| compound | space group | case | theory | remark | result |
|---|---|---|---|---|---|
| KGaO2 | I-42d | - | r2SCAN | - | mh* (harmonic average over directions) 2.117 mₑ |
| Br3F | Cmc21 | - | GLLB-SC | - | mh* (harmonic average over directions) 3.944 mₑ |
| ordered Mg0.75Cd0.25O | Cmmm | - | PBEsol | doubtful | mh* (harmonic average over directions) 1.351 mₑ |
| RbLiHfF6 | P312 | - | HSE06 | doubtful | mh* (harmonic average over directions) 6.041 mₑ |
| CsZnP | P63/mmc | - | WC | - | mh* (harmonic average over directions) 0.186 mₑ |
| Ba3Zn3SbAs2H3 | R3 | - | r2SCAN+SOC | - | mh* (harmonic average over directions) 0.407 mₑ |
| Na2YCuI5Br | P1 | - | r2SCAN | doubtful | mh* (harmonic average over directions) 1.340 mₑ |
| TiSi3C4 | Amm2 | - | TASK | doubtful | mh* (harmonic average over directions) 1.345 mₑ |
| PbO | Cmce | fixed SnO cell | rev-vdW-DF2 | - | mh* (harmonic average over directions) 1.490 mₑ |
| NaBiTi2O6 | R3 | - | r2SCAN | - | mh* (harmonic average over directions) 2.341 mₑ |
| Mg3WN4 | C2/m | -0.5% biaxial strain in the (001) plane | mTASK | - | mh* (harmonic average over directions) 0.804 mₑ |
| NaAlSe2 | R-3m | - | r2SCAN | - | mh* (harmonic average over directions) 0.559 mₑ |
| InCdF3 | Pm-3m | - | LDA | - | mh* (harmonic average over directions) 1.749 mₑ |
| Li4H16PN3C4O12 | P1 | - | r2SCAN+D3(BJ) | doubtful | mh* (harmonic average over directions) 6.821 mₑ |
| Na3BiS4 | I-43m | - | r2SCAN+D4 | - | mh* (harmonic average over directions) 0.974 mₑ |
| Ba3SSe2 | Immm | - | PBEsol | - | mh* (harmonic average over directions) 0.468 mₑ; isotropic shear modulus μ (Hill approximation) 24.13 GPa; VRH Young's modulus 60.75 GPa; Hill-averaged Poisson ratio 0.259; longitudinal acoustic velocity (polycrystalline average) 3.898 km s⁻¹ |